DFT results

formula & space group & method & maximum Pockels coefficient r_max [pm/V] & maximum electro-optic figure of merit n³r [pm/V] & highest n³r normalized by the relative permittivity in the field direction [pm/V] \\
\hline
Zn3BeO4 (zinc beryllium oxide) & I-42m, tetragonal & DFT (r2SCAN) & 2.26 & 17.3 & 1.99 \\